{"compound": "hexagonal RaBa3Nb2O9", "space_group": "P6_3/m", "method": "r2SCAN+rVV10", "unit cell volume (30 atoms) [Å³]": 529.2}
{"compound": "tetragonal Cs2CaV4O12", "space_group": "P4/mmm", "method": "SevenNet-0 (machine-learned potential)", "volume of the conventional unit cell [Å³]": 353.2, "number of formula units Z": 1}